First-principles data

At the RPBE level, CdAg5Mg4 (P4/mmm) shows an adsorption energy of H by RPBE of 0.121 eV, an adsorption energy of CO by RPBE of -0.23 eV and an adsorption energy of H less that of CO by RPBE of 0.35 eV.

At the RPBE level, a (0 0 1) slab of Ni13Ta3Ti2Te2 (P-4m2) shows an adsorption energy of H by RPBE of -0.19 eV, an adsorption energy of S by RPBE of 1.63 eV and an adsorption energy of H less that of S by RPBE of -1.82 eV.

At the RPBE level, a (1 2 1) slab of Au4Mn (I4/m) shows an adsorption energy of H by RPBE of 0.14 eV.

At the RPBE level, a (3 0 1) slab of Ir4Ni5 (I4/mmm) shows an adsorption energy of H by RPBE of -0.47 eV, an adsorption energy of OH by RPBE of 0.25 eV and an adsorption energy of H less that of OH by RPBE of -0.73 eV.